Calculated properties

When a neutral Pt vacancy (next to 4 Ag and 8 Pt) in HfPt6Ag [P4/mmm] (32-atom cell) is calculated with optPBE-vdW, the DOS within ~0.4 eV of EF is 0.792 states/eV per atom.
When B-site Al (next to 3 N) in B5N4As [#44] (1/25 substitution) is calculated with HISS (remark: doubtful: the cell isn't fully relaxed), the DOS within ~0.4 eV of EF is 0.001 states/eV per atom.
We ran r2SCAN on Fe4Pt5 [#139] and found that its DOS within ~0.4 eV of EF is 0.779 states/eV per atom, its spin polarisation of the electronic states near the Fermi level is -55.29 % and its maximum site-projected spin moment is 3.333 Bohr magnetons.
When Ru4Pt2CoNiAl8 [#139] is calculated with PBEsol, the DOS within ~0.4 eV of EF is 0.386 states/eV per atom, the spin polarisation of the electronic states near the Fermi level is -2.15 %, the maximum site-projected spin moment is 0.567 Bohr magnetons and the formation energy referenced to the P4/mmm phases of Ru2PtCoAl4 and Ru2PtNiAl4 is -1.622 meV per atom.
We ran SCAN+rVV10 on L21 ZrAu2In and found that its DOS within ~0.4 eV of EF is 0.316 states/eV per atom.
We ran LDA on Sn substituting for Ge in FeAlGe [I4mm] (1 in 9) and found that its DOS within ~0.4 eV of EF is 0.383 states/eV per atom, its spin polarisation of the electronic states near the Fermi level is 5.16 %, its cell spin magnetic moment is 8.819 Bohr magnetons and its maximum site-projected spin moment is 1.111 Bohr magnetons.
We ran PBEsol on Fe13Ga9 [#12] and found that its DOS within ~0.4 eV of EF is 0.800 states/eV per atom, its spin polarisation of the electronic states near the Fermi level is -42.44 % and its maximum site-projected spin moment is 2.181 Bohr magnetons.
We ran PBEsol on Mn4Ru2Pd2CoNi3 [#107] and found that its DOS within ~0.4 eV of EF is 1.182 states/eV per atom, its spin polarisation of the electronic states near the Fermi level is -6.21 % and its maximum site-projected spin moment is 3.449 Bohr magnetons.
When MnP2 [P6/mmm] is calculated with optB86b-vdW+SOC (remark: not the ground state), the DOS within ~0.4 eV of EF is 0.838 states/eV per atom, the maximum site-projected spin moment is 3.500 Bohr magnetons and the largest orbital moment magnitude on any atom is 0.021 Bohr magnetons.
When a neutral Pt vacancy (10-fold site) in LaPt3Sn [P4mm] (30-atom cell) is calculated with r2SCAN+SOC, the DOS within ~0.4 eV of EF is 0.433 states/eV per atom.
When Mg8Ni3Rh [#12] is calculated with r2SCAN, the DOS within ~0.4 eV of EF is 0.424 states/eV per atom, the highest phonon frequency at q = 0 for the cell used in the calculation is 325.7 cm^-1 and the formation energy referenced to the I4/mmm phases of Mg2Rh and Mg2Ni is -0.686 meV per atom.
We ran optB86b-vdW on a neutral Si-on-Au antisite defect (5-fold site) in YAu2Al4Si [#129] (32-atom host supercell) and found that its DOS within ~0.4 eV of EF is 0.311 states/eV per atom.